First-principles data

At the r2SCAN level, Rh7Al6 (No. 166) shows a heat of formation of -1.0 eV atom⁻¹.
At the r2SCAN level, BaAlGe (No. 187) shows a heat of formation of -0.6 eV atom⁻¹.
According to PBEsol, InB2N2P (No. 156) has a heat of formation of -0.2 eV atom⁻¹.
According to r2SCAN, NaCuMn3Se4 (No. 67) has a heat of formation of -0.8 eV atom⁻¹.
According to r²SCAN+rVV10, Ta2NbBi (P4/nmm) has a heat of formation of 0.0 eV atom⁻¹.
At the r²SCAN+rVV10 level, Tl2TeBr2Cl4 (No. 87) shows a heat of formation of -0.9 eV atom⁻¹.
According to r2SCAN, elpasolite Rb2NaLuF6 has a heat of formation of -3.6 eV atom⁻¹.
At the PBEsol level, SrRh3Ga2 (No. 191) shows a heat of formation of -0.6 eV atom⁻¹.
At the r²SCAN+rVV10 level, NASICON-type sodium zirconium phosphate shows a heat of formation of -3.0 eV atom⁻¹.
At the HSE06 level, NaTaB2O6 (No. 8) shows a heat of formation of -2.6 eV atom⁻¹.
At the PBEsol level, YScGaN3 (No. 156) shows a heat of formation of -1.3 eV atom⁻¹.
According to r2SCAN, Na4Ti3OsO12 (P21/c) has a heat of formation of -2.3 eV atom⁻¹.